With r2SCAN+rVV10, we obtain for a cubic SrTiO3(100)/monoclinic Ta2O5(110) junction a work of separation of 1.57 J m⁻², a shortest distance across the interface of 1.85 angstrom and an interface dipole potential step ΔV of -0.156 eV.

Calculations on a cubic SrS(100)/TiO2(100) [P42/mnm] junction with r2SCAN+rVV10 yield a work of separation of 0.342 J m⁻², a shortest distance across the interface of 2.63 angstrom and an interface dipole potential step ΔV of -0.551 eV.

With r2SCAN+rVV10, we obtain for a monoclinic Nb2Se3(10-1)/cubic PbS(110) junction (remark: this method failed a lab check: work of separation) a work of separation of 0.396 J m⁻².

Calculations on a film of In(101) on anti-CdI2-type Ta2C(01−12) with r2SCAN+rVV10 yield a work of separation of 2.86 J m⁻², a W_adh (upper limit 2 × metal surface energy) of 1.03 J m⁻², an equilibrium contact angle of 0 ° and an interface spacing of 1.84 angstrom.

With r2SCAN+rVV10, we obtain for a hexagonal MoS2(0001)/perovskite KMgH3(110) junction a work of separation of 0.25 J m⁻², a shortest distance across the interface of 2.71 angstrom and an interface dipole potential step ΔV of 0.09 eV.

Calculations on a TiO2(112) [I41/amd]/rock-salt KH(110) junction with r2SCAN+rVV10 yield a work of separation of 0.626 J m⁻², a shortest distance across the interface of 1.80 angstrom and an interface dipole potential step ΔV of 2.16 eV.

Calculations on a trigonal CaMg2Sb2(0001)/rhombohedral InSe(0001) junction with r2SCAN+rVV10 yield a work of separation of 0.32 J m⁻², a shortest distance across the interface of 3.05 angstrom and an interface dipole potential step ΔV of -0.27 eV.

Calculations on a cubic AlP(100)/chalcopyrite CaGeN2(001) junction with r2SCAN+rVV10 yield a work of separation of 3.68 J m⁻², a shortest distance across the interface of 1.92 angstrom and an interface dipole potential step ΔV of 2.84 eV.

Calculations on P63/mcm Ta5N6(0001) on Fm-3m Cu(111) with r2SCAN+rVV10 yield a work of separation of 2.83 J m⁻², a shortest distance across the interface of 2.70 angstrom and a work function difference (film minus the substrate) of -0.940 eV.

Calculations on a tetragonal TeO2(101)/tetragonal CaO2(001) junction with r2SCAN+rVV10 yield a work of separation of 0.650 J m⁻², a shortest distance across the interface of 2.23 angstrom and an interface dipole potential step ΔV of -0.175 eV.

Calculations on Fm-3m CoSi2(110) on I-42d AgGaSe2(101) with r2SCAN+rVV10 (remark: this method failed a lab check: work of separation) yield a work of separation of 1.29 J m⁻².

Calculations on a fcc Au(111)/cubic GaP(111)B junction with r2SCAN+rVV10 (remark: this method failed a lab check: work of separation) yield a work of separation of 1.69 J m⁻².